Simulation summary

compound & symmetry & theory & result \\
\hline
CuF3 & R-3c & r2SCAN & largest atomic moment 1.13 μB; magnetisation 0.00 T; lead of parallel spins over the best other order -156 meV per magnetic atom \\
K$_2$LiTlCl$_6$ & Fm-3m & HSE06 & computed least direct gap 2.96 eV \\
YGaN$_2$ & P3m1 & LDA & mean electron effective mass 0.16 electron masses \\
BiMnTe$_2$I & R3m & HSE06 & computed least direct gap 1.91 eV \\